1. Ba2GaSi3 in P3m1: DFT-r2SCAN volume of the conventional unit cell (Z = 1) 156.1 Å³
2. LiMg2Ga3 in P63/mmc: DFT-r2SCAN conventional cell volume (Z = 2) 212.3 Å³
3. Au2HgSiS3Se in Cm: DFT-HSE06 (remark: doubtful: it relaxed to a cell whose proportions differ from the given one's by over 8%) cell volume (16 atoms) 401.7 Å³
4. LuNi6Se8 in Fm-3m: DFT-PBEsol cell volume (60 atoms) 1392 Å³
5. alpha-Ag3VO4: rev-vdW-DF2 unit-cell volume 465.0 Å³, number of formula units Z 4
6. ordered Cd0.25Zn0.75O in P-4m2: r2SCAN+D4 unit cell volume (8 atoms) 101.4 Å³
7. RbSr3ZnPAs2 in Pmm2: DFT-HSE06 volume of the conventional unit cell (Z = 1) 292.1 Å³, volume per atom 36.52 Å³
8. BiSb3P4Te4 in P1: rVV10 unit cell volume 387.6 Å³, number of formula units Z 1
9. CaCu4In in F-43m: PET-OMAD-S (machine-learned potential) cell volume (Z = 4) 363.8 Å³
10. InP: DFT-r2SCAN unit-cell volume (Z = 4) 205.7 Å³
11. YRhPt2Ge2 in P-3m1: DFT-r2SCAN unit cell volume 103.9 Å³, number of formula units Z 1
12. Mg4SSeTe2 in I4/mmm: PET-OMAD-S (machine-learned potential) unit-cell volume 717.5 Å³, number of formula units Z 4